Computed values

Task: estimate the r²SCAN with HSE06 band edges result for Ni on Hf's site in HfO2 (Pca21) (remark: further charges may be stable).
Answer: unpaired electron count at charge -4 0.00

Task: estimate the r²SCAN+rVV10 result for the (0001) face of Cr3GaZn2Te8 (R-3m) (terminated by a half-occupied layer of Ga, with Zn beneath).
Answer: work function Φ 5.00 eV

Task: estimate the DFT-HSE06 result for K3InBr4 (I4/mmm).
Answer: a 6.668 Å, lattice parameter c 13.37 Å, mass density 3.082 g/cm3, mean nearest-neighbour distance 3.331 Å and average distance from K to its 6 nearest neighbors 3.335 Å

Task: estimate the DFT-r2SCAN result for AlSrF5 (P21/c).
Answer: energy offset between the first and second valence bands 0.00 eV

Task: estimate the r²SCAN+rVV10 result for Ge3SSe5 (P3m1).
Answer: lowest Γ-point phonon frequency excluding acoustic modes (imaginary reported as negative) 19.94 1/cm

Task: estimate the DFT-r2SCAN result for La4Cu3Au (Pmm2).
Answer: mass density 7.58 g/cm3

Q: What does DFT-r2SCAN give for Hf8C4N (R-3m)?
A: The single-crystal elastic constant C11 is 368 GPa, the single-crystal elastic constant C12 is 95.2 GPa, the single-crystal elastic constant C13 is 91.1 GPa, the single-crystal elastic constant C33 is 331 GPa, the single-crystal elastic constant C44 is 87.6 GPa and the single-crystal elastic constant C14 is 19.5 GPa.

Q: What does DFT-r2SCAN give for Zn4Eu2SiGe3 (Amm2) (remark: doubtful: it includes the strain energy of another functional's geometry)?
A: The formation energy is -0.44 eV per atom.

Q: What does r²SCAN+rVV10 shifted to the HSE06 gap give for C26H16CuN4O4 (P-1)?
A: The energy at which direct absorption first reaches 1 per micrometre is 4.28 eV, the calculated absorption onset relative to the band gap is 0.92 eV, the energy at which direct absorption first reaches 10 per micrometre is 4.92 eV, the α_dir(589 nm) is 0.00 per μm and the ideal solar conversion efficiency of a 0.5 micron thick PV cell without phonon-assisted absorption is 0.1 %.

Q: What does r²SCAN+rVV10 with HSE06 band edges give for Pnma Sb2Se3(100) on top of P-4m2 Ga2AsP(100) [zincblende (110)]?
A: The valence band offset (Sb2Se3 relative to Ga2AsP) is -0.714 eV and the conduction band offset (Sb2Se3 relative to Ga2AsP) is -1.13 eV.

Task: estimate the r²SCAN+rVV10 result for a film of Pmn21 AgCd2GaS4(100) on F-43m SiC(100).
Answer: shortest interatomic distance across the interface 1.75 Å

Q: What does r²SCAN+rVV10 give for BaCaTe2 (Pmmn)?
A: The convex hull distance ΔE_hull is 39 meV/atom, the E_coh per atom is 4.34 eV per atom, the mass density is 4.78 g/cm3 and the heat of formation with spin-orbit effects included is -1.974 eV per atom.

Task: estimate the DFT-r2SCAN result for CuPd4Te (Cmcm).
Answer: volume-normalized absorption cross section of a small nanosphere in water (400–700 nm) 18 μm²/μm³ and volume-normalized absorption cross section of a small nanosphere in water (700–1350 nm) 4.4 μm²/μm³

Task: estimate the r²SCAN with HSE06 band edges result for Ni on Ge's site in K2NiF4-type Ca2GeO4 (I4/mmm) (remark: further charges may be stable).
Answer: unpaired electron count at charge 0 0.00, unpaired electron count at charge -1 1 and unpaired electron count at charge -2 2

Task: estimate the r²SCAN+rVV10 with dielectric-dependent hybrid r²SCAN band edges result for F-43m CuCl(110) on I-42d CuInS2(110) (remark: this method missed its lab check).
Answer: valence band offset (CuCl relative to CuInS2) -0.49 eV and conduction band offset (CuCl relative to CuInS2) 1.39 eV

Q: What does DFT-r2SCAN give for Ni2Si (Pnma)?
A: The average QTAIM charge of Ni is -0.27 e and the average QTAIM charge of Si is 0.55 e.